formula; space group; case; functional; result
Nd₂Ta₂O₇Cl₂; C2/m, No. 12; T = 300 K; r2SCAN; "lattice contribution to the thermal conductivity along a within one grain of size 100 nm 2.9 W/(m·K); κL along b in a single 100 nm grain 8.2 W/(m·K); c-axis lattice thermal conductivity of a single 100 nm grain 2.9 W/(m·K)"
rock-salt chromium(III) nitride; Fm-3m, No. 225; -; r2SCAN; net spin moment 0.00 μB per atom
cadmium(II) phosphate; P2₁/c, No. 14; -; r2SCAN; valence-band separation Ev1 − Ev2 0.19 eV
Ba₆Sr₃In; P2₁/m, No. 11; -; r2SCAN; Fermi-level density of states 0.71 per eV per atom
MnCu₄Zn; C2/m, No. 12; -; r2SCAN; worst-axis resistivity scaling figure of merit ρ0 × λ 17.3 ×10⁻¹⁶ Ω m²
In₆WO₁₂; R-3, No. 148; -; r2SCAN; "a-axis CTE at 300 K 5.7 ppm/°C; αb (300 K) 5.7 ppm/°C; c-axis CTE at 300 K 9.4 ppm/°C"
sulvanite-type copper niobium sulfide; -; Cl_S center, at the defect's most favorable μ limit; r2SCAN with HSE06 band edges; "formation energy at the VBM for charge state +1 -0.17 eV; formation energy at the VBM for charge state 0 1.54 eV; formation energy at the VBM for charge state -1 4.13 eV"
F-43m InP (110)/I-42d CuAlTe₂ (110) heterointerface; -; -; HSE06; valence-band offset (film minus the substrate) -0.52 eV
Ca₄GeN₄; P2₁/c, No. 14; Al_Ge center; HSE06; "(0/-1) level relative to the valence band maximum 0.75 eV; (0/-1) level's depth below the conduction band minimum 1.70 eV"
Ti₃CrAl₂; Cmmm, No. 65; -; r2SCAN; V/N 15.2 A^3/atom
LaMoRuP2; I-4m2; -; r2SCAN; "lanthanum electric field gradient (Vzz) -11.0 ×10²¹ V/m²; La quadrupolar asymmetry parameter ηQ 0.00; size of the La NMR quadrupolar coupling CQ 54.9 MHz; max. NQR freq. (La) 11.8 MHz; molybdenum electric field gradient (Vzz) 9.73 ×10²¹ V/m²; Mo quadrupolar asymmetry parameter ηQ 0.00"
ZnTaO3; P-1; holes; HSE06 with spin–orbit coupling; "Seebeck coefficient at 300 K and a carrier concentration of 1e+18 cm⁻³ 602 μV K⁻¹; Seebeck coefficient at 300 K and a carrier concentration of 1e+19 cm⁻³ 404 μV K⁻¹; Seebeck coefficient at 300 K and a carrier concentration of 1e+20 cm⁻³ 210 μV K⁻¹; Seebeck coefficient at 300 K and a carrier concentration of 1e+21 cm⁻³ 69 μV K⁻¹"